formula; symmetry; method; phonon free energy at 50 K [meV atom⁻¹]; phonon free energy at 100 K [meV atom⁻¹]; phonon free energy at 200 K [meV atom⁻¹]; phonon free energy at 298 K [meV atom⁻¹]; phonon free energy at 600 K [meV atom⁻¹]; phonon free energy at 1000 K [meV atom⁻¹]
Sr4Ru4O11; P1; r2SCAN; 54; 52; 40; 20; -80; -271
Ag1 Ba2 O6 Te1; I4/m, #87; r2SCAN; 52; 49; 35; 12; -96; -297